| Formula | Space group | Theory | Remark | Result |
|---|---|---|---|---|
| C14H14Br2N2OZn | P-1 | rVV10 | - | unit cell volume (68 atoms) 760.5 Å³ |
| AgInSnSe4 | Imma | r²SCAN+rVV10 | - | unit cell volume (Z = 4) 720.7 Å³ |
| Sn3CdO4 | I4mm | r²SCAN+D3(BJ) | - | unit cell volume 264.1 Å³; number of formula units Z 2; volume per atom 16.51 Å³ |
| Fe6MnSi | Cmmm | r2SCAN | - | unit cell volume (64 atoms) 743.7 Å³ |
| LaGa2 | P6/mmm | PET-OMat-S (machine-learned potential) | - | unit cell volume (3 atoms) 72.44 Å³; volume per atom 24.15 Å³ |
| NiTm3Ge4 | Cc | PBE | - | unit cell volume (Z = 4) 656.3 Å³ |
| vacancy-ordered double perovskite Rb2PdCl6 | Fm-3m | HSEsol | - | unit cell volume (Z = 4) 964.8 Å³ |
| CaPtAs2O8 | C2/m | vdW-DF3-opt1 | - | unit cell volume 309.2 Å³; number of formula units Z 2 |
| ZnNaF3 | R3 | r2SCAN | - | unit cell volume (hexagonal axes) 712.2 Å³; number of formula units Z 12; volume per atom 11.87 Å³ |
| CoGeAs2 | Cmce | r2SCAN | - | unit cell volume (32 atoms) 505.9 Å³; volume per atom 15.81 Å³ |
| W | Im-3m | PBE | - | unit cell volume 32.21 Å³; number of atoms in the cell 2 |
| Y2CeLaN4 | P2/m | r2SCAN | - | unit cell volume 128.4 Å³; number of formula units Z 1 |
| YAl3Ga2N6 | P3m1 | PBE | - | unit cell volume 118.9 Å³; number of atoms in the cell 12 |
| Mg2K2TeO6 | P63/mcm | r²SCAN+rVV10 | - | unit cell volume 295.7 Å³; number of formula units Z 2 |
| GaMg2La3 | P-3m1 | r2SCAN | - | unit cell volume (6 atoms) 177.2 Å³ |
| Rb2SiTe3 | P-1 | r²SCAN+rVV10 | - | unit cell volume (Z = 2) 480.2 Å³ |
| NbKSe2 | P63/mmc | PBEsol | - | unit cell volume (Z = 2) 177.6 Å³ |
| Al2PBi | Pmc21 | r2SCAN | - | unit cell volume 205.4 Å³; number of atoms in the cell 8; volume per atom 25.67 Å³ |
| ZnEu2Ge2OS6 | P-421m | optB86b-vdW | - | unit cell volume (24 atoms) 530.9 Å³ |
| Sn2Ni4Y | P42/mnm | r2SCAN | - | unit cell volume (Z = 2) 226.2 Å³ |
| MnScO3 | P21/c | PBEsol | not the ground state | unit cell volume (20 atoms) 203.0 Å³; volume per atom 10.15 Å³ |
| Mn | Im-3m | MACE-MPA-0 (machine-learned potential) | - | unit cell volume (2 atoms) 21.98 Å³ |
| ordered MgS0.25Te0.75 | Amm2 | B1WC | - | unit cell volume (16 atoms) 479.9 Å³ |
| GaTi2Si | P21/c | r2SCAN | - | unit cell volume (32 atoms) 493.1 Å³; volume per atom 15.41 Å³ |